With r2SCAN + SOC, we obtain for electrons in BiZnO3 (R3) (remark: The undoped crystal's own electrons and holes change the coefficient by 10 μV/K or more up to 10¹⁸ per cm³ at 600 K and up to 10¹⁹ at 900 K, and the second set's often at heavier doping and lower temperature too. Those values hang on the gap, and on giving electrons and holes the same relaxation time. r2SCAN usually makes a gap too narrow. HSE06 gives these bands a gap of 1.46 eV) a 900 K Seebeck coefficient when doped to 1e+18 carriers per cubic centimeter of -273 μV/K, a 900 K Seebeck coefficient when doped to 1e+19 carriers per cubic centimeter of -422 μV/K, a 900 K Seebeck coefficient when doped to 1e+20 carriers per cubic centimeter of -279 μV/K and a 900 K Seebeck coefficient when doped to 1e+21 carriers per cubic centimeter of -109 μV/K.
Calculations on holes in Sr5Sn3 (I4/mcm) with HSE06 + SOC yield a 900 K Seebeck coefficient when doped to 1e+18 carriers per cubic centimeter of -69 μV/K, a 900 K Seebeck coefficient when doped to 1e+19 carriers per cubic centimeter of -68 μV/K, a 900 K Seebeck coefficient when doped to 1e+20 carriers per cubic centimeter of -56 μV/K and a 900 K Seebeck coefficient when doped to 1e+21 carriers per cubic centimeter of 42 μV/K.
Calculations on free holes in magnesium mercury zinc selenide (MgHgZn2Se4) (I-42m) with r2SCAN + SOC yield a 900 K Seebeck coefficient when doped to 1e+18 carriers per cubic centimeter of 700 μV/K, a 900 K Seebeck coefficient when doped to 1e+19 carriers per cubic centimeter of 503 μV/K, a 900 K Seebeck coefficient when doped to 1e+20 carriers per cubic centimeter of 310 μV/K and a 900 K Seebeck coefficient when doped to 1e+21 carriers per cubic centimeter of 146 μV/K.
Calculations on electrons in alpha-MoO3 (Pnma) with r2SCAN + SOC yield a 900 K Seebeck coefficient when doped to 1e+18 carriers per cubic centimeter of -738 μV/K, a 900 K Seebeck coefficient when doped to 1e+19 carriers per cubic centimeter of -539 μV/K, a 900 K Seebeck coefficient when doped to 1e+20 carriers per cubic centimeter of -342 μV/K and a 900 K Seebeck coefficient when doped to 1e+21 carriers per cubic centimeter of -155 μV/K.